monoclinic CdHgMgTe4Zn (Pm) by r2SCAN-L => hole eff. mass (directional harmonic avg.) 0.230 m_0
monoclinic BiSSbSe2 (Cm) by DFT (LDA) => hole eff. mass (directional harmonic avg.) 0.596 m_0
trigonal Sb2Sn2Te5 (P-3m1) by MVS => hole eff. mass (directional harmonic avg.) 0.120 m_0
tetragonal AsB2P (P-4m2), 3 + 3 superlattice by DFT-r2SCAN => hole eff. mass (directional harmonic avg.) 0.252 m_0, median optical excitation energy 6.217 eV